First-principles data

KOsOCl4 (C2/m)
functional: r²SCAN+rVV10
cohesive energy Ec including the spin-orbit interaction: 3.74 eV per atom

K3HfS3 (C2/m)
functional: r²SCAN+rVV10
cohesive energy Ec including the spin-orbit interaction: 4.11 eV per atom

RbHfF5 (Cmce)
functional: DFT (r2SCAN)
cohesive energy Ec including the spin-orbit interaction: 5.45 eV per atom

K4ZnW3O12 (P-1)
functional: DFT (r2SCAN)
cohesive energy Ec including the spin-orbit interaction: 5.39 eV per atom